DFT results

Task: estimate the r2SCAN+rVV10 result for Ba6RhN2 [#12].
Answer: nearest neighbours (Ba–N) 2.68 Å and nearest neighbours (Ba–Rh) 2.94 Å

Q: What does DFT-r2SCAN give for Mg3Zn4Ga4 [#71]?
A: The nearest neighbours (Zn–Ga) is 2.45 Å, the nearest neighbours (Mg–Ga) is 2.97 Å and the nearest neighbours (Mg–Zn) is 2.98 Å.

Q: What does r2SCAN+U give for K3MoO4 [#31]?
A: The nearest neighbours (Mo–O) is 1.83 Å and the nearest neighbours (K–O) is 2.53 Å.

Q: What does DFT-r2SCAN give for Sc2Rh5CuSi2 [P4/mbm]?
A: The nearest neighbours (Rh–Si) is 2.35 Å, the nearest neighbours (Rh–Cu) is 2.63 Å and the nearest neighbours (Sc–Si) is 2.64 Å.

Q: What does DFT-r2SCAN give for PtAuSn6 [#12]?
A: The nearest neighbours (Pt–Sn) is 2.66 Å and the nearest neighbours (Au–Sn) is 2.75 Å.

Q: What does DFT-r2SCAN give for ZnInRhO4 [#74]?
A: The nearest neighbours (Zn–O) is 1.96 Å, the nearest neighbours (Rh–O) is 2.07 Å and the nearest neighbours (In–O) is 2.14 Å.

Q: What does r2SCAN+rVV10 give for AuSbSe [#7]?
A: The nearest neighbours (Au–Se) is 2.57 Å and the nearest neighbours (Sb–Se) is 2.60 Å.

Q: What does DFT-r2SCAN give for CuCrGeS4 [#74]?
A: The nearest neighbours (Cu–S) is 2.26 Å, the nearest neighbours (Cr–S) is 2.40 Å and the nearest neighbours (Ge–S) is 2.40 Å.

Task: estimate the DFT-r2SCAN result for Sc2Ge [#129].
Answer: nearest neighbours (Sc–Ge) 2.80 Å and nearest neighbours (Sc–Sc) 2.88 Å

Task: estimate the r2SCAN+rVV10 result for FrHBrCl [Pm].
Answer: nearest neighbours (H–Cl) 1.42 Å, nearest neighbours (H–Br) 1.90 Å and nearest neighbours (Fr–Cl) 3.66 Å

Q: What does DFT-r2SCAN give for Zr2FePdSb2 [#122]?
A: The nearest neighbours (Fe–Sb) is 2.64 Å, the nearest neighbours (Zr–Fe) is 2.65 Å and the nearest neighbours (Zr–Pd) is 2.74 Å.

Task: estimate the DFT-r2SCAN result for Ir2VTe6 [C2/m].
Answer: nearest neighbours (Ir–Te) 2.64 Å and nearest neighbours (V–Te) 2.70 Å

Q: What does DFT-r2SCAN give for La3Ag4P4O2 [#139]?
A: The nearest neighbours (P–P) is 2.19 Å, the nearest neighbours (La–O) is 2.39 Å, the nearest neighbours (Ag–P) is 2.53 Å and the nearest neighbours (La–P) is 3.14 Å.

Task: estimate the r2SCAN+rVV10 result for RbMnBi [P4/nmm].
Answer: nearest neighbours (Mn–Bi) 2.88 Å and nearest neighbours (Rb–Bi) 3.66 Å

Task: estimate the r2SCAN+U result for 2H-CuFeO2 [P63/mmc].
Answer: nearest neighbours (Cu–O) 1.83 Å and nearest neighbours (Fe–O) 2.03 Å

Q: What does DFT-r2SCAN give for CaNi2Sn [#166]?
A: The nearest neighbours (Ni–Sn) is 2.52 Å and the nearest neighbours (Ca–Ni) is 2.77 Å.